Computed values

Q: What does DFT (r2SCAN) give for Na3GaF6 (P21/c)?
A: The C11 is 89.8 GPa, the C12 is 41.9 GPa, the C13 is 29.9 GPa, the C22 is 109 GPa, the C23 is 32.1 GPa and the C33 is 93.5 GPa.

Task: estimate the DFT (r2SCAN) result for Al₈FO₂₇Ta₆ (P1).
Answer: C11 393 GPa, C12 150 GPa, C13 141 GPa, C22 359 GPa, C23 140 GPa and C33 333 GPa

Task: estimate the r²SCAN+rVV10 result for Te₄V (P4/nbm).
Answer: C11 120 GPa, C12 50.5 GPa, C13 11.7 GPa, C33 33.0 GPa, C44 2.2 GPa and C66 61.9 GPa

Task: estimate the r²SCAN+rVV10 result for C₂H₉N₄O₄P (Cc).
Answer: C44 5.4 GPa, C55 12.6 GPa, C66 6.0 GPa, C15 -6.4 GPa, C25 -2.3 GPa and C35 -6.2 GPa

Task: estimate the DFT (r2SCAN) result for LaPdScSe₃ (P2₁/m).
Answer: C46 -1.4 GPa

Task: estimate the DFT (r2SCAN) result for Ni₃Te₂ (P2₁/m).
Answer: C11 126 GPa, C12 54.9 GPa, C13 54.2 GPa, C22 145 GPa, C23 43.9 GPa and C33 134 GPa

Task: estimate the DFT (r2SCAN) result for MnPd₁₁ (Immm).
Answer: C44 82.6 GPa, C55 86.0 GPa and C66 88.9 GPa

Task: estimate the DFT (r2SCAN) result for CLa₂O₅ (C2/c).
Answer: C11 158 GPa, C12 82.8 GPa, C13 87.5 GPa, C22 158 GPa, C23 87.6 GPa and C33 244 GPa

Q: What does DFT (r2SCAN) give for CoMnSi₂ (P2₁)?
A: The C44 is 102 GPa, the C55 is 127 GPa, the C66 is 109 GPa, the C15 is -3.5 GPa, the C25 is -0.1 GPa and the C35 is 0.3 GPa.

Q: What does DFT (r2SCAN) give for As₃Mg₄NaO₁₂ (I-42d)?
A: The C11 is 221 GPa, the C12 is 85.2 GPa, the C13 is 84.7 GPa, the C33 is 158 GPa, the C44 is 73.6 GPa and the C66 is 69.9 GPa.

Q: What does DFT (r2SCAN) give for CaMg₂Zn (Cmcm)?
A: The C44 is 17.9 GPa, the C55 is 44.9 GPa and the C66 is 33.6 GPa.

Task: estimate the DFT (r2SCAN) result for Sc3NiC4 (Immm).
Answer: C11 327 GPa, C12 99.5 GPa, C13 100 GPa, C22 409 GPa, C23 86.9 GPa and C33 364 GPa

Task: estimate the r²SCAN+U result for BCoO₃ (P-1).
Answer: C11 132 GPa, C12 68.6 GPa, C13 63.7 GPa, C22 152 GPa, C23 44.1 GPa and C33 156 GPa

Q: What does DFT (r2SCAN) give for CuNi₃ (R-3m)?
A: The C11 is 357 GPa, the C12 is 138 GPa, the C13 is 117 GPa, the C33 is 374 GPa, the C44 is 76.9 GPa and the C14 is 36.0 GPa.

Q: What does DFT (r2SCAN) give for La4ZnAl (C2/m)?
A: The C11 is 52.1 GPa, the C12 is 27.1 GPa, the C13 is 21.1 GPa, the C22 is 61.1 GPa, the C23 is 28.1 GPa and the C33 is 67.1 GPa.

Task: estimate the DFT (r2SCAN) result for B₂O₆RbSb (Cc).
Answer: C44 61.2 GPa, C55 85.5 GPa, C66 39.8 GPa, C15 30.8 GPa, C25 22.1 GPa and C35 5.0 GPa

Q: What does DFT (r2SCAN) give for FeGeSc₂Si (C2/m)?
A: The C44 is 69.1 GPa, the C55 is 69.5 GPa, the C66 is 86.0 GPa, the C15 is -3.9 GPa, the C25 is 1.4 GPa and the C35 is 9.0 GPa.

Q: What does DFT (r2SCAN) give for Zr10Ga3Bi3 (P-62m)?
A: The C11 is 194 GPa, the C12 is 101 GPa, the C13 is 50.2 GPa, the C33 is 206 GPa and the C44 is 49.3 GPa.

Task: estimate the DFT (r2SCAN) result for Mg₂Pd₂Zn₃ (C2/m).
Answer: C46 5.5 GPa

Task: estimate the DFT (r2SCAN) result for Al₂CaGaPt (I4mm).
Answer: C11 139 GPa, C12 38.4 GPa, C13 73.1 GPa, C33 153 GPa, C44 41.5 GPa and C66 38.6 GPa

Task: estimate the DFT (r2SCAN) result for Al₂Be₃O₁₈Si₆ (P6/mcc).
Answer: C11 313 GPa, C12 132 GPa, C13 124 GPa, C33 289 GPa and C44 65.7 GPa
Experimentally, it has a C11 of 278.1 GPa (beryl, single crystal, 298 K), a C12 of 128.9 GPa (hexagonal, single crystal, 298 K), a C13 of 114.5 GPa (beryl, single crystal, 298 K), a C33 of 265 GPa (beryl) and a C44 of 66.1 GPa (hexagonal, single crystal, 298 K).

Task: estimate the DFT (r2SCAN) result for MnSe₅Zn₄ (R3m).
Answer: C11 103 GPa, C12 43.3 GPa, C13 38.7 GPa, C33 114 GPa, C44 21.8 GPa and C14 -8.8 GPa

Q: What does DFT (r2SCAN) give for AlH₄Th₂ (I4/mcm)?
A: The C11 is 185 GPa, the C12 is 60.3 GPa, the C13 is 50.2 GPa, the C33 is 222 GPa, the C44 is 67.4 GPa and the C66 is 67.0 GPa.

Task: estimate the r²SCAN+U result for NbO₄V (Cmm2).
Answer: C44 87.0 GPa, C55 91.5 GPa and C66 42.2 GPa

Q: What does DFT (r2SCAN) give for Cu₃RhY₄ (Pmm2)?
A: The C11 is 95.7 GPa, the C12 is 64.2 GPa, the C13 is 60.6 GPa, the C22 is 109 GPa, the C23 is 70.7 GPa and the C33 is 104 GPa.

Q: What does DFT (r2SCAN) give for HfTa₃V₈ (P3m1)?
A: The C11 is 239 GPa, the C12 is 181 GPa, the C13 is 161 GPa, the C33 is 266 GPa, the C44 is 31.1 GPa and the C14 is -0.2 GPa.

Task: estimate the DFT (r2SCAN) result for AsCaO₆Pd (P312).
Answer: C11 252 GPa, C12 133 GPa, C13 72.0 GPa, C33 124 GPa, C44 51.2 GPa and C15 -16.7 GPa

Q: What does DFT (r2SCAN) give for NaInCr₂O₈·2H₂O (C2/m)?
A: The C11 is 50.8 GPa, the C12 is 17.6 GPa, the C13 is 33.3 GPa, the C22 is 114 GPa, the C23 is 40.1 GPa and the C33 is 105 GPa.

Task: estimate the r²SCAN+rVV10 result for H₉PSi₃ (P2₁/c).
Answer: C11 13.6 GPa, C12 3.2 GPa, C13 3.6 GPa, C22 12.0 GPa, C23 6.1 GPa and C33 10.2 GPa

Task: estimate the DFT (r2SCAN) result for Ir₄Pt (I4/m).
Answer: C11 594 GPa, C12 223 GPa, C13 248 GPa, C33 573 GPa, C44 233 GPa and C66 205 GPa

Task: estimate the DFT (r2SCAN) result for Ca2Rh3P3 (Pmmn).
Answer: C44 75.8 GPa, C55 59.5 GPa and C66 89.4 GPa

Q: What does DFT (r2SCAN) give for CuScW2O8 (P-1)?
A: The C11 is 207 GPa, the C12 is 59.7 GPa, the C13 is 118 GPa, the C22 is 149 GPa, the C23 is 84.7 GPa and the C33 is 267 GPa.